Computed values

[r2SCAN] TaNi2B2 in I4/mmm: optical absorption per unit volume of a small spherical particle in water between 400 and 700 nm = 18 μm²/μm³, optical absorption per unit volume of a small spherical particle in water between 700 and 1350 nm = 5.3 μm²/μm³
[r2SCAN] RbPu4O12 in C2/m, No. 12: Nv at room temperature = 1.6e+20 cm⁻³, ΔE to next VB (same spin) = 0.24 eV, separation of the valence-band edges of the two spin channels = 1.16 eV
[r2SCAN+rVV10] Ba2LaInS5 in Cmc21, No. 36, T = 300 K: median velocity of phonons carrying heat along the worst-conducting direction = 1.3 km/s, median lifetime of heat-carrying phonons along the direction of lowest thermal conductivity = 16 ps
[r2SCAN+U] SrVO3 in P-1, No. 2: highest spin moment in any atom-centred sphere = 0.68 Bohr magnetons